Crystal	Space group	Functional	Remark	Result
tetragonal Al5AgSe8	No. 111	r2SCAN with spin–orbit coupling	-	σ/τ (undoped, 900 K) 0.00012 ×10¹⁸ per Ω m s
rhombohedral Rh3Ti4	No. 148	r2SCAN	-	average Bader volume of Ti 10.4 Å³; average Bader volume of Rh 20.7 Å³
amorphous Si81Y13La6 oxide	-	r2SCAN+rVV10	a learned potential made the glass; this method failed its lab check; its conductivities tend to be low	AF thermal conductivity at 600 K 0.911 W/mK
trigonal CdZn5Te6	No. 157	HSE06	-	calculated smallest valence-to-conduction band gap at the same k-point 2.075 eV